First-principles data

NiWSe₄ (P2/c) was studied in r2SCAN+rVV10, where its unit cell volume equals 227.3 Å³ and its number of formula units Z equals 2.
CoNbO₄ (P2/c) was studied in r²SCAN, where its unit cell volume equals 119.8 Å³ and its number of formula units Z equals 2.